crystal & symmetry & functional & remark & result \\
\hline
LiMnOsO6 & C2, No. 5 & DFT (r2SCAN) & - & total spin moment per formula unit 0.00 μB \\
LiTlSe2 & I-42d, No. 122 & r2SCAN+rVV10 & - & total spin moment 0.00 μB/formula unit \\
K3MgCuBiO6 & C2, No. 5 & PBEsol+SOC & another spin order may be lower & total magnetic moment 1.00 μB/formula unit \\
MnSnI4 & C2/m, No. 12 & r2SCAN+rVV10 & - & magnetic moment 0.00 μB/formula unit \\
NaAs4O6Cl & Cm & vdW-DF3-opt2 & - & magnetic moment per formula unit 0.00 μB \\
InGa2AlO6 & P-1 & hybrid DFT (HSE06) & - & magnetic moment per formula unit 0.00 μB \\
LiCrF4 & I41md, No. 109 & r2SCAN+U & - & total magnetization per formula unit 3.0 μB \\
Ta2MnPt9 & P4/mmm, No. 123 & r2SCAN+SOC & other calculations of this phase find no net moment & total magnetic moment 4.95 μB per formula unit \\
BiInS2 & P21/m & DFT (r2SCAN) & - & magnetic moment 0.00 μB/formula unit \\
brownmillerite C4AF & - & r2SCAN+U & - & magnetic moment 0.00 μB/formula unit \\
Ta3Co7FeAl & P3m1, No. 156 & HSEsol & another spin order may be lower & total spin moment 16.56 μB per formula unit \\
Sr3AlO4F & P4/nmm, No. 129 & r2SCAN+rVV10 & - & total magnetization per formula unit 0.00 μB \\
alpha-beryllium dichloride & - & optB86b-vdW & - & total magnetic moment 0.00 μB/formula unit \\
B2 NiGa & Pm-3m & DFT (r2SCAN) & - & magnetic moment 0.00 μB/formula unit \\
Mn3CuIn4 & I4/mmm, No. 139 & DFT (r2SCAN) & not the ground state & magnetic moment 11.16 μB per formula unit \\
MnCdO2 & P4/mmm, No. 123 & SCAN & not the ground state & total spin moment 5.00 μB/formula unit \\
WCoNi6 & P4/mmm, No. 123 & AM05 & another spin order may be lower & total spin moment 2.73 μB per formula unit \\
ZrCu2Cd & Fm-3m, No. 225 & DFT (r2SCAN) & - & magnetic moment per formula unit 0.00 μB \\
RbSm5Te8 & C2/m, No. 12 & DFT (PBE) & 4f moments left out & total spin moment per formula unit 0.00 μB \\
Cu3TaTe2Se2 & Cmm2, No. 35 & r2SCAN+rVV10 & - & net magnetic moment 0.00 μB/formula unit \\
Ru8PdPt & R3m, No. 160 & HSE06+D3 & - & total magnetic moment per formula unit 0.00 μB \\
VSiCSn & P3m1 & rev-vdW-DF2 & another spin order may be lower & net magnetic moment 1.38 μB per formula unit \\
Cs2PdCl6 & P-3m1 & r2SCAN+rVV10 & - & net moment 0.00 μB/formula unit \\
La2YAg & P4mm, No. 99 & DFT (r2SCAN) & - & net magnetic moment 0.00 μB per formula unit \\